* Na2CsNbO4 (sodium cesium niobium oxide) (space group I-42m), biaxially strained by -3% in the (001) plane: r2SCAN lattice constant a 5.827 Å, lattice constant c 8.226 Å, density 3.992 g/cm³, mean distance to the nearest neighbour 2.101 Å, shortest distance from O to its first shell of neighbours 1.853 Å, longest distance from O to its first shell of neighbours 1.853 Å